First-principles data

double perovskite RuLa<sub>2</sub>LiO<sub>6</sub>; TASK (remark: other calculations of this phase find no net moment); total spin moment 3.00 μB/formula unit
Al<sub>8</sub>Co<sub>3</sub>Ni<sub>5</sub> (space group Pmmm); GGA-PBEsol (remark: another spin order may be lower); magnetic moment per formula unit 1.14 μB
BaAlO<sub>4</sub>B (space group P-6); r2SCAN+rVV10; total magnetic moment 0.00 μB per formula unit
Rh5MnY2B2 (space group #127); r²SCAN; net moment per formula unit 0.00 μB
MgB<sub>4</sub> (magnesium tetraboride) (space group Pnma); r²SCAN; magnetic moment per formula unit 0.00 μB
Ta21Se4S3 (space group Cm); r²SCAN; net magnetic moment 0.00 μB per formula unit
TiWHf<sub>2</sub>O<sub>8</sub> (space group Imm2); BLYP (remark: another spin order may be lower); total magnetic moment 2.00 μB per formula unit
FeMn<sub>2</sub>N<sub>2</sub> (space group I4/mmm); r²SCAN; magnetic moment 0.00 μB/formula unit
Ru<sub>3</sub>Cd<sub>2</sub>O<sub>8</sub> (space group C2/m); r²SCAN; total magnetic moment per formula unit 0.00 Bohr magnetons
Pt<sub>3</sub>Co<sub>3</sub>Fe<sub>2</sub> (space group P-4m2); GGA-PBE (remark: another spin order may be lower); total magnetic moment 12.30 μB/formula unit
W<sub>2</sub>Nd<sub>2</sub>O<sub>9</sub> (space group P-1); r2SCANh (remark: another spin order may be lower); total magnetic moment 6.00 μB per formula unit
IrRu<sub>3</sub>Si<sub>4</sub> (space group Im-3m); r²SCAN; total magnetic moment 0.00 μB/formula unit
MnSe (manganese monoselenide) (space group R-3m); HSE; total spin moment per formula unit 0.00 μB
full-Heusler AlTaFe<sub>2</sub>; r²SCAN; net moment 0.00 μB/formula unit
ZrFe<sub>2</sub>BaO<sub>6</sub> (space group P4/mmm); r²SCAN (remark: another spin order may be lower); net moment 7.91 μB/formula unit
OsMg<sub>2</sub>Si<sub>3</sub> (space group P6<sub>3</sub>/mmc); r²SCAN; total magnetic moment 0.00 μB per formula unit
RuAg<sub>2</sub>SbO<sub>6</sub> (space group R-3); r²SCAN; total magnetic moment 0.00 μB/formula unit
V<sub>2</sub>BiGdO<sub>8</sub> (space group I-4m2); r²SCAN; total magnetic moment per formula unit 7.00 μB
Cu<sub>3</sub>PSeS<sub>3</sub> (space group Pmn2<sub>1</sub>); r2SCAN+rVV10; magnetic moment 0.00 μB/formula unit
Co<sub>2</sub>CuBr<sub>6</sub> (space group C2/c); r2SCAN+U+rVV10; magnetic moment 0.00 μB/formula unit
Ge<sub>3</sub>SiO<sub>8</sub> (space group Pmmm); r²SCAN; total magnetic moment per formula unit 0.00 Bohr magnetons
CuRh (space group P-6m2); GGA-PBE; net magnetic moment 0.39 μB per formula unit
Ga<sub>3</sub>NiYGe (space group I4mm); GGA-PBE; total magnetic moment 0.00 μB/formula unit
Mn2Cl2BrI (space group R3m); r2SCAN+rVV10 (remark: other calculations of this phase find no net moment); total magnetic moment per formula unit 10.00 μB
Cr<sub>2</sub>Li<sub>10</sub>N<sub>7</sub> (space group R-3); r²SCAN; total magnetic moment 1.00 μB/formula unit
RhSrCl<sub>6</sub> (space group R-3m); r²SCAN (remark: doubtful: it relaxed to a cell whose proportions differ from the given one's by over 8%; another spin order may be lower); total magnetic moment 1.00 μB per formula unit
TiBr<sub>3</sub> (titanium(III) bromide) (space group R-3); PBE+D3(BJ) (remark: other calculations of this phase find no net moment); total magnetic moment per formula unit 1.0 Bohr magnetons
EuB6 (space group Pm-3m); HSE; magnetic moment 6.99 μB/formula unit
CdCoMnSi (space group P4mm); DFT-LDA (remark: another spin order may be lower); net magnetic moment 2.41 μB per formula unit
Sn<sub>3</sub>Rb<sub>2</sub>O<sub>7</sub> (space group Pnma); r2SCAN+rVV10; total magnetic moment 0.00 μB/formula unit
Sn<sub>2</sub>ZnCuO<sub>6</sub> (space group R3); HSE (remark: another spin order may be lower); total magnetic moment per formula unit 1.0 Bohr magnetons
CoF<sub>2</sub> (cobalt difluoride) (space group Pbcn); r2SCAN+U; total magnetic moment per formula unit 0.00 μB